Simulation summary

Formula, Space group, System, Theory, Remark, Formation energy with the Fermi level at midgap [eV]
Ca5(BO3)3F, Cm, "vacant F site (VF), at the allowed chemical potentials that minimize its formation energy", r2SCAN with HSE06 band edges, -, 1.00
K2MgH4, I4/mmm, "Sr on K's site, in equilibrium with the phases into which the crystal would decompose", r2SCAN with HSE06 band edges, -, -0.58
Ca3AsN, Pnma, "H interstitial (H_i), at the allowed chemical potentials that minimize its formation energy", r2SCAN with HSE06 band edges, -, 0.69
Ba2In5P5, Pnma, "As on P's site, site 4c at 0.08 0.25 0.44, in the growth that favours it most", r2SCAN+rVV10 with HSE06 band edges, -, 0.03
α-Bi2O2(SeO3), Aem2, "H interstitial (H_i), at the allowed chemical potentials that minimize its formation energy", r2SCAN+rVV10 with HSE06 band edges, -, 0.71
Li5TlO4, P42/nmc, "substitutional F impurity at the O site (FO), Wyckoff site 8g, x = 0.25, y = 0.13, z = 0.91, growth conditions minimizing the defect's E_form", r2SCAN with HSE06 band edges, further charges may be stable, 0.31
skutterudite CeFe4P12, -, "substitutional O impurity at the P site (OP), at the allowed chemical potentials that minimize its formation energy", r2SCAN with HSE06 band edges, -, 3.12
lanthanum silver oxysulfide, P4/nmm, "vacant S site (VS), at the allowed chemical potentials that minimize its formation energy", r2SCAN with HSE06 band edges, "further charges may be stable; The perfect crystal gains by a distortion that a defect or a carrier set off in another calculation, so it is probably unstable at 0 K, and these numbers are for the undistorted form", 1.71
Ba2AgSi3, Fddd, "substitutional C impurity at the Si site (CSi), 16f (0.12, 0.47, 0.12), growth conditions giving the lowest defect formation energy", r2SCAN with HSE06 band edges, -, 1.98
Cd3Se2S, Cc, "vacant Cd site (VCd), Wyckoff 4a (0.02, 0.42, 0.01), at the chemical potential limit that most favors the defect", r2SCAN+rVV10 with HSE06 band edges, -, 1.84
Li5TaO5, C2/m, "vacant Li site (VLi), Wyckoff 2a (0, 0, 0), at the chemical potential limit that most favors the defect", r2SCAN with HSE06 band edges, -, 0.41
AlSiO3, P-31m, "substitutional Cl impurity at the O site (ClO), at the allowed chemical potentials that minimize its formation energy", r2SCAN with HSE06 band edges, -, 2.48